Calculated properties

According to a search for surface states (r²SCAN), ZnAl2GeN4 (space group Pmn21) (remark: may differ on a face or cut of like energy) has a semilocal-DFT surface bandgap of 1.70 eV.

At the DFT (LDA) level, SrAlPt2Sn (space group I-4m2) shows a ΔH_f of -0.82 eV/atom.

According to DFT-HSE06, a pair made of an Al dopant on a Hf site and an Al dopant on a Hf site in ferroelectric orthorhombic HfO2 (remark: the host may rearrange around Al_Hf–Al_Hf(0)) has a trap level E_t − E_v (0/−2) of 1.66 eV and a trap depth E_c − E_t (0/−2) of 4.42 eV.

At the DFT-r2SCAN level, CrNi (space group P4/mmm) shows a ΔH_f of 0.00 eV/atom.

At the DFT-r2SCAN level, rhombohedral CdTiO3 (T/K = 600) shows an ω at 50% κ_ph accumulation of 59 cm^-1 and an ω at 90% κ_ph accumulation of 235 cm^-1.

According to DFT-r2SCAN, Rb2PuF6 (space group P-3m1) has a magnetic moment of 0.44 μB per atom.

At the DFT-PBEsol level, BTl3Al3Sb7 (space group R3m) shows an average volume per atom of 30.6 Å3/atom.

According to r²SCAN+rVV10, PdC10N2H8Br2Cl2 (space group P-1) has an elastic modulus c24 of 2.3 GPa, an elastic modulus c25 of -2.2 GPa, an elastic modulus c26 of 1.5 GPa, an elastic modulus c34 of 5.3 GPa, an elastic modulus c35 of -10.2 GPa and an elastic modulus c36 of -4.8 GPa.

At the DFT-r2SCAN level, Nb3Ru4Al (space group I4/mmm) shows a D_calc of 9.744 g/cm³, an average nearest-neighbor distance ⟨d_NN⟩ of 2.670 angstrom, a lattice parameter a of 4.356 angstrom, a unit-cell edge length c of 12.75 angstrom and a mean bond length between the Al site and its 14 nearest neighbours of 2.846 angstrom.

According to r²SCAN+rVV10, RbKS (space group Pnma) has a specific isochoric heat capacity c_v at T = 298 K of 0.463 kJ/(kg K).

At the DFT-r2SCAN level, a crystalline NbAlC2/amorphous HfSiO4 stack (remark: a learned potential made the glass) shows a vacuum work function of the separated metal slab of 4.289 eV and a work of separation W_sep without relaxation of 1.873 J/m2.

At the r²SCAN+rVV10 level, CsEuBr3 (space group Pnma) shows an E_above_hull of 19 meV per atom, a cohesion energy of 3.75 eV/atom and a D_calc of 4.46 g/cm³.